Formula  Space group  Theory  Result
FeNiSb<sub>6</sub>  Pn-3  DFT-r2SCAN  cell volume (Z = 4) 752.6 Å³
Pb<sub>2</sub>CrWO<sub>6</sub>  Fm-3m  DFT-r2SCAN  unit-cell volume (Z = 4) 494.3 Å³
β-trilithium phosphate  Pmn2<sub>1</sub>  DFT-PBE  unit-cell volume 158.8 Å³; number of formula units Z 2
ZrNiCuAl  P-3m1  DFT-HSE06  volume of the unit cell (Z = 2) 119.5 Å³
CaNb2N4  Cmcm  DFT-r2SCAN  cell volume V (Z = 4) 334.3 Å³
CdZn<sub>2</sub>Se<sub>3</sub>  P3m1  DFT-r2SCAN  unit cell volume 296.9 Å³; number of formula units Z 2
TmAu<sub>3</sub>  Pmmn  OFR2  cell volume 149.9 Å³; number of atoms in the cell 8
In3Ga2BN6  P3m1  GFN1-xTB (tight binding)  volume of the conventional unit cell 164.1 Å³; number of formula units Z 1
rock-salt aluminum arsenide  -  PW91  unit cell volume 151.4 Å³; number of atoms in the cell 8
NaYTe<sub>2</sub>  R-3m  r2SCAN+rVV10  unit-cell volume (hexagonal axes, Z = 3) 373.7 Å³
Zr<sub>2</sub>BC<sub>2</sub>  I4/mmm  DFT-r2SCAN  unit cell volume (Z = 2) 120.4 Å³
HfGeSi  Cmcm  DFT-r2SCAN  unit-cell volume 203.9 Å³; number of atoms in the cell 12; volume per atom 16.99 Å³
Tl<sub>2</sub>HfF<sub>6</sub>  F-43m  DFT-r2SCAN  volume of the conventional unit cell 821.2 Å³; number of formula units Z 4
ScMnCuPt  F-43m  rMS-RPBEl  unit cell volume (Z = 4) 255.2 Å³
Ag<sub>2</sub>HgPbTe<sub>4</sub>  I-42m  HSEsol  conventional cell volume (16 atoms) 533.8 Å³
Hf<sub>2</sub>SnTiO<sub>8</sub>  Cmm2  DFT-r2SCAN  volume of the conventional unit cell (24 atoms) 285.7 Å³; volume per atom 11.91 Å³